Calculated properties

With SevenNet-0+D3(BJ) (machine-learned potential), we obtain for Zn6Se2TeS3 (P1) a unit-cell volume (Z = 1) of 262.5 Å³ and a volume per atom of 21.87 Å³.